First-principles data

Rb2HPO4·2H2O [P2_1/c]
functional: r2SCAN meta-GGA
elastic stiffness constant C11: 37.8 GPa
elastic stiffness constant C12: 19.2 GPa
elastic stiffness constant C13: 26.2 GPa
elastic stiffness constant C22: 52.7 GPa
elastic stiffness constant C23: 28.9 GPa
elastic stiffness constant C33: 41.0 GPa

C6H6CaCl2N2O [Pc]
functional: r2SCAN+rVV10
elastic stiffness constant C44: 11.0 GPa
elastic stiffness constant C55: 4.1 GPa
elastic stiffness constant C66: 3.6 GPa
elastic stiffness constant C15: -0.2 GPa
elastic stiffness constant C25: -1.9 GPa
elastic stiffness constant C35: -3.0 GPa

BaS2F10 [C2/c]
functional: r2SCAN+rVV10
elastic stiffness constant C11: 25.7 GPa
elastic stiffness constant C12: 13.0 GPa
elastic stiffness constant C13: 8.9 GPa
elastic stiffness constant C22: 62.9 GPa
elastic stiffness constant C23: 21.2 GPa
elastic stiffness constant C33: 22.4 GPa

SrNi4In6 [I-42m]
functional: r2SCAN meta-GGA
elastic stiffness constant C11: 164 GPa
elastic stiffness constant C12: 34.4 GPa
elastic stiffness constant C13: 56.6 GPa
elastic stiffness constant C33: 156 GPa
elastic stiffness constant C44: 49.9 GPa
elastic stiffness constant C66: 33.1 GPa

SrMg5 [P6/mmm]
functional: r2SCAN meta-GGA
elastic stiffness constant C11: 55.6 GPa
elastic stiffness constant C12: 21.1 GPa
elastic stiffness constant C13: 13.7 GPa
elastic stiffness constant C33: 74.6 GPa
elastic stiffness constant C44: 24.9 GPa

ScRhZn11 [C2/m]
functional: r2SCAN meta-GGA
elastic stiffness constant C44: 74.9 GPa
elastic stiffness constant C55: 51.7 GPa
elastic stiffness constant C66: 46.5 GPa
elastic stiffness constant C15: -2.6 GPa
elastic stiffness constant C25: -2.0 GPa
elastic stiffness constant C35: 9.2 GPa

La2YInO [P4/mmm]
functional: r2SCAN+rVV10
elastic stiffness constant C11: 139 GPa
elastic stiffness constant C12: 26.3 GPa
elastic stiffness constant C13: 54.4 GPa
elastic stiffness constant C33: 137 GPa
elastic stiffness constant C44: 50.0 GPa
elastic stiffness constant C66: 24.3 GPa

SrCaAs2O7 [P-1]
functional: r2SCAN meta-GGA
elastic stiffness constant C44: 28.9 GPa
elastic stiffness constant C55: 40.7 GPa
elastic stiffness constant C66: 27.0 GPa
elastic stiffness constant C14: -0.9 GPa
elastic stiffness constant C15: -4.5 GPa
elastic stiffness constant C16: -2.9 GPa

NiMn2Se4 [C2/m]
functional: r2SCAN meta-GGA
elastic stiffness constant C46: -0.7 GPa

Mg2ZrGa [P4/mmm]
functional: r2SCAN meta-GGA
elastic stiffness constant C11: 124 GPa
elastic stiffness constant C12: 71.2 GPa
elastic stiffness constant C13: 39.8 GPa
elastic stiffness constant C33: 133 GPa
elastic stiffness constant C44: 64.8 GPa
elastic stiffness constant C66: 76.0 GPa

FeRh2Cu [Fm-3m]
functional: r2SCAN meta-GGA
elastic stiffness constant C11: 253 GPa
elastic stiffness constant C12: 191 GPa
elastic stiffness constant C44: 132 GPa